Computed values

Formula & Symmetry & Case & Functional & Remark & Lattice thermal conductivity κ$_{L}$ of an individual 100 nm crystallite along the a axis [W/(m·K)] & κ$_{L}$ ∥ b (within one 100 nm grain) [W/(m·K)] & Lattice thermal conductivity along the c axis within a single 100 nm grain [W/(m·K)] \\
\hline
RuMgO$_{4}$ & P2$_{1}$/c & at 600 K & DFT (r2SCAN) & - & 2.8 & 3.8 & 4.8 \\
GaCuTeS & I2$_{1}$2$_{1}$2$_{1}$ & at 600 K & DFT (r2SCAN) & - & 1.7 & 1.7 & 1.4 \\
Au$_{3}$F$_{8}$ & P2$_{1}$/c & at 300 K & r²SCAN+rVV10 & - & 0.86 & 1.8 & 1.2 \\
Ca$_{4}$Sb$_{2}$Te & I$\bar{4}$2d & at 300 K & r²SCAN+rVV10 & - & 1.3 & 1.3 & 1.5 \\
CrS$_{2}$ & R3m & at 600 K & r²SCAN+rVV10 & - & 21 & 21 & 0.85 \\
CdTbRbTe$_{3}$ & Cmcm & at 300 K & r²SCAN+rVV10 & - & 1.3 & 0.31 & 0.84 \\
Be2GeSiN4 & I-4 & at 600 K & DFT (r2SCAN) & - & 20 & 20 & 21 \\
VZnO$_{3}$ & Cmcm & at 300 K & r²SCAN+U & - & 4.2 & 3.4 & 6.0 \\
CoCaN & P4$_{2}$/mmc & at 600 K & DFT (r2SCAN) & - & 12 & 12 & 2.6 \\
Ti$_{4}$Fe$_{2}$Ba$_{2}$O$_{13}$ & C2/m & at 300 K & r²SCAN+U & - & 2.0 & 4.0 & 2.6 \\
MnAsO$_{4}$ & P2$_{1}$/c & at 600 K & r²SCAN+U & - & 2.0 & 1.9 & 2.1 \\
L10 AlMn & - & at 600 K & DFT (r2SCAN) & metallic, and in good metals electrons carry most of the heat; by PBEsol, their part is 52 W/(m K) at 300 K; the lattice part leaves out scattering by electrons, so may be too high & 11 & 11 & 9.7 \\
hexagonal antiperovskite Ba$_{3}$SbN & - & at 300 K & r²SCAN+rVV10 & - & 0.70 & 0.70 & 2.4 \\
Fe$_{2}$Mg$_{3}$O$_{7}$ & Cmc2$_{1}$ & at 300 K & r²SCAN+U & - & 2.8 & 3.2 & 3.1 \\
Ga2SiSe & I-42d & at 600 K & DFT (r2SCAN) & - & 3.4 & 3.4 & 3.0 \\
ordered BaAgAs$_{0.5}$P$_{0.5}$ & P$\bar{6}$m2 & at 300 K & r²SCAN+rVV10 & - & 2.4 & 2.4 & 2.0 \\
Ga$_{4}$CdSb$_{4}$S & R3m & at 600 K & r²SCAN+rVV10 & - & 3.6 & 3.6 & 1.9 \\
NaIO$_{2}$F$_{2}$ & Cmcm & at 300 K & DFT (r2SCAN) & - & 1.6 & 0.97 & 1.7 \\
BaGa12O19 & P63mc & at 300 K & DFT (r2SCAN) & - & 3.2 & 3.2 & 2.1 \\
NaTbO2 & I41/amd & at 300 K & DFT (r2SCAN) & - & 3.8 & 3.8 & 3.6 \\
layered CoLiO2 & R-3m & T = 600 K & r²SCAN+U & - & 14 & 14 & 2.9 \\
SnHf$_{3}$O$_{8}$ & P2 & at 600 K & DFT (r2SCAN) & - & 4.5 & 3.1 & 4.7 \\
Ti$_{3}$Na$_{2}$O$_{7}$ & P2$_{1}$/m & at 300 K & DFT (r2SCAN) & - & 1.2 & 2.6 & 1.8 \\
TiIn$_{2}$CaO$_{6}$ & R3 & at 600 K & DFT (r2SCAN) & - & 2.8 & 2.8 & 2.6 \\
Mn$_{3}$Ba$_{4}$O$_{10}$ & Cmce & at 300 K & r²SCAN+U & - & 2.9 & 1.6 & 2.4 \\
SrBa$_{5}$S$_{6}$ & C2/m & at 300 K & r²SCAN+rVV10 & - & 2.6 & 2.4 & 2.6 \\
EuLiP$_{4}$O$_{12}$ & C2/c & at 300 K & DFT (r2SCAN) & - & 2.1 & 2.1 & 1.7 \\
Sc2O2S & P63/mmc & at 600 K & DFT (r2SCAN) & - & 6.6 & 6.6 & 4.4 \\
ThPr$_{2}$S$_{5}$ & Pnma & at 600 K & DFT (r2SCAN) & - & 0.93 & 1.2 & 1.1 \\
CsCrC$_{2}$O$_{6}$ & R$\bar{3}$ & at 600 K & r²SCAN+U & - & 2.0 & 2.0 & 0.63 \\
SnBeAsP & Cc & at 600 K & DFT (r2SCAN) & - & 5.1 & 4.8 & 5.0 \\
Cs$_{2}$LiLaB$_{2}$O$_{6}$ & Pbcm & at 300 K & DFT (r2SCAN) & - & 0.67 & 0.77 & 1.0 \\